Crystal; Symmetry; Functional; Result
β-Ta; P42/mnm; MACE-MPA-0 (machine-learned potential); unit-cell volume (30 atoms) 559.8 Å³
Cu1 La1 S3 Sr1; Pnma; HSE06; unit cell volume (Z = 4) 538.1 Å³
Pb5Si2C; P3m1; SevenNet-0 (machine-learned potential); "cell volume 223.8 Å³; number of atoms in the cell 8; volume per atom 27.98 Å³"
Cu2 Ga1 Ru1 Sc4; R-3m; PBEsol; conventional cell volume (hexagonal axes, 24 atoms) 402.1 Å³
Ag2 Pm3; P4/mmm; r²SCAN; "conventional cell volume 274.4 Å³; number of atoms in the cell 10; volume per atom 27.44 Å³"
ditungsten trinitride (W2N3); P6_3/mmc; optB86b-vdW; "unit-cell volume 112.6 Å³; number of atoms in the cell 10; volume per atom 11.26 Å³"
rubidium ferrate (Rb2FeO4); P-3m1; r²SCAN+U; "unit-cell volume 267.5 Å³; number of formula units Z 2; volume per atom 19.11 Å³"
Cs2CaAg2(SCN)6·2H2O; P21/c; r²SCAN+rVV10; "volume of the conventional unit cell 1110 Å³; number of atoms in the cell 58"
Ag2 Au1 Rh1 S4; P2/m; HSE06; "cell volume V (Z = 1) 160.6 Å³; volume per atom 20.07 Å³"
Al1 Cu1 Ni1; P3m1; LDA; "conventional cell volume 34.82 Å³; number of formula units Z 1"
Ca1 In15 Ni1 O48 Y15; P1; HSE06; "unit-cell volume (80 atoms) 1018 Å³; volume per atom 12.73 Å³"
BaZn2F7; P21/c; r²SCAN; "volume of the unit cell 524.8 Å³; number of formula units Z 4; volume per atom 13.12 Å³"